Simulation summary

r2SCAN meta-GGA predicts that Ga2Ni3V in P4/mmm has a Neel temperature of 124 K, a mean field temperature of 208 K and a magnon bandwidth of 119 meV. vdW-DF-cx predicts that Sb4Te2S in R-3m has a formation energy of -0.12 eV/atom. r²SCAN+rVV10 gives C10H19N2O4P in P2_1 an energy above hull of 173 meV/atom, a cohesive energy of 4.46 eV/atom and a density of 1.38 g/cm³. r2SCAN meta-GGA predicts that tetragonal WO3 in P4/ncc has a cohesive energy with spin-orbit coupling of 6.32 eV/atom. As measured, WO3 (P21/c) has a cohesive energy of 2439.8 kJ/mol (atomisation enthalpy at 298 K). r2SCAN meta-GGA predicts that AuGe2 in C2/c has an elastic constant (C46) of 4.0 GPa. r2SCAN meta-GGA gives Rh2NiBa2 in Immm a log moment slope with log volume of 3.97 and a hydrostatic bulk modulus of 60.6 GPa. r²SCAN+U gives Co3MgBiO8 in R-3m (at T = 300 K) a frequency below which heat is carried in 100 nm grains (50%) of 132 cm-1 and a frequency below which heat is carried in 100 nm grains (90%) of 287 cm-1. r²SCAN+rVV10 shifted to the HSE06 gap predicts that ReOF4 in C2/c has a refractive index at 589 nm (at 9° from a) of 1.70, a refractive index at 589 nm (nearly perpendicular to the ab plane) of 1.74 and a refractive index at 589 nm (along b) of 1.79. r2SCAN meta-GGA gives ZnAuCuMg3Y3 in P-6 a bulk modulus of 66 GPa. HSE06 hybrid DFT gives Be2CaAs2 in P-3m1 a theoretical least direct gap of 2.09 eV, a theoretical band gap with spin-orbit coupling of 1.14 eV and a theoretical least direct gap with spin-orbit coupling of 1.98 eV. r2SCAN meta-GGA gives LuYO3 in C2 an elastic constant (C11) of 256 GPa, an elastic constant (C12) of 117 GPa, an elastic constant (C13) of 96.5 GPa, an elastic constant (C22) of 235 GPa, an elastic constant (C23) of 117 GPa and an elastic constant (C33) of 256 GPa. r²SCAN + SOC predicts that VScNaCl6 in P-31c has an orbital moments (spins along c, V) of -0.024 μB and an orbital moments (spins along [1 −1 0], V) of -0.024 μB. PBEsol+DMFT predicts that Ru6AgPt in P2/m has a largest lasting moment of a d shell in the paramagnet of 0.149 μB, a largest instantaneous moment of a d shell of 1.599 μB and a mass enhancement of the quasiparticles of 1.196. r2SCAN meta-GGA gives Sr2Pt3AuGa4 in P-4m2 a formation energy of -0.86 eV/atom. r2SCAN meta-GGA predicts that CaMnOSe in Pca21 has an energy above hull of 7 meV/atom, a cohesive energy of 4.78 eV/atom and a density of 4.01 g/cm³. r²SCAN+rVV10 predicts that CoGeNS2 in P6_3/mmc has a density of 5.09 g/cm³, an energy above competing phases of 149 meV/atom and a cohesive energy of 4.26 eV/atom. r2SCAN meta-GGA gives RuScP in Pnma a density of 6.51 g/cm³, an energy above competing phases of 57 meV/atom, a cohesive energy of 5.80 eV/atom and a states at Fermi level of 0.33 per eV per atom. r²SCAN+U gives Li3Sc2VO6 in P-1 a formation energy of -3.00 eV/atom. r²SCAN, harmonic gives Al2CrTi3 in Cmmm a top of the phonon spectrum by r2SCAN of 405 cm⁻¹, a lowest phonon among the waves that double the cell (negative if imaginary) by r2SCAN of 55 cm⁻¹ and a ratio of the lowest phonon gap's upper edge to its lower by r2SCAN (1 if there is no gap) of 1.00. r²SCAN + SOC predicts that SmKTe2 in R-3m has a undoped Seebeck coefficient (a, 600 K) of 110 μV/K, a undoped Seebeck coefficient (a, 900 K) of -25 μV/K, a undoped Seebeck coefficient (c, 600 K) of -684 μV/K and a undoped Seebeck coefficient (c, 900 K) of -494 μV/K. HSE06 + SOC predicts that the GaPSb (Sb content 93.75%)–In0.9375Al0.0625As0.875P0.125 heterointerface (substrate: GaSb(001)) has an electron barrier from the first layer into the second of -0.669 eV, a hole barrier from the first layer into the second of 0.580 eV, a theoretical first layer's gap of 0.529 eV and a theoretical second layer's gap of 0.440 eV. r²SCAN+rVV10 predicts that amorphous ZnO–GeO2–HfO2–SnO2 (49 mol% ZnO, 22 mol% GeO2, 17 mol% HfO2, 12 mol% SnO2) (remark: a learned potential made the glass; this method failed its lab check; its conductivities tend to be low) has a Allen-Feldman thermal conductivity (600 K) of 0.861 W/(m K). r2SCAN meta-GGA predicts that Au3Pd4Hf in P4/mmm has a quadrupole coupling size (Pd) of 83.2 MHz and a highest NQR line (Pd) of 24.9 MHz. r²SCAN+U predicts that MnZrF6 in R-3 has an elastic constant (C11) of 26.6 GPa, an elastic constant (C12) of -17.8 GPa, an elastic constant (C13) of 7.9 GPa, an elastic constant (C33) of 44.0 GPa, an elastic constant (C44) of 23.2 GPa and an elastic constant (C14) of -12.5 GPa. r2SCAN meta-GGA gives a Mg dopant on a Si site paired with a C dopant on an O site (MgSi–CO) in alpha-quartz SiO2 in P3_221 (remark: C_O–Mg_Si(+1) may not be converged) a binding energy (positive if they attract) (C_O(+2) + Mg_Si(-1) → C_O–Mg_Si(+1)) of 7.24 eV. r²SCAN+U+rVV10 predicts that MgV8O20 in Pm has a theoretical whole band gap of the insulating spin of 2.38 eV. r²SCAN+rVV10 predicts that CuN2H6Br in C2/c (remark: no self-trapped carrier was found) has a hole self-trapping energy of 0.00 eV. a fit to the RPA's screening (on r²SCAN's bands) predicts that CaBa2H6 in Fm-3m has an inverse range of the screening of 1.19 Å⁻¹. GAM gives AuNi2La2 in Cmmm ((001) biaxial strain, ε = -2.4%) a density of states within about 0.2 eV of the Fermi level of 0.888 states/eV per atom, an energy relative to the unstrained cell of 7.612 meV/atom and a mean in-plane stress, positive in tension of -1.790 GPa. r²SCAN with HSE06 band edges gives H in an interstitial position (H(i)) in Na4GeO4 in P-1 (under the most favorable growth conditions for the defect) a formation energy with Fermi level at valence band top (charge +1) of -1.88 eV and a formation energy with Fermi level at valence band top (charge -1) of 5.36 eV. r2SCAN meta-GGA gives Al5Ag7Sr in Imm2 an interband ε2 (0.5 eV) of 121, an interband ε2 (0.75 eV) of 68, an interband ε2 (1 eV) of 50, an interband ε2 (1.25 eV) of 39, an interband ε2 (1.5 eV) of 29 and an interband ε2 (2 eV) of 20. r²SCAN+U gives NaCe(CO3)2 in Pmc21 an energy above hull of 0.0 meV/atom and a density of 4.00 g/cm³.